First-principles data

Formula	Space group	Functional	Result
orthorhombic GeSi2	Imma	PET-OMat-S (machine-learned potential)	unit-cell volume (12 atoms) 256.7 Å³
perovskite potassium tantalate	-	DFT-PBE	unit cell volume (5 atoms) 65.18 Å³; volume per atom 13.04 Å³